compound  symmetry  method  nearest neighbours (Rh–Rh) [Å]  nearest neighbours (Ca–Rh) [Å]  nearest neighbours (Ca–Bi) [Å]
Ca5Rh2Bi  I4/mcm  r2SCAN meta-GGA  2.64  2.97  3.38